Calculated properties

LiMoO2(PO4) (P2_1/c); r2SCAN; elastic constant (C44): 42.2 GPa; elastic constant (C55): 31.3 GPa; elastic constant (C66): 26.4 GPa; elastic constant (C15): 11.8 GPa; elastic constant (C25): 0.9 GPa; elastic constant (C35): 8.0 GPa
Pd8GaSi2 (C2/m); r2SCAN; elastic constant (C46): 2.2 GPa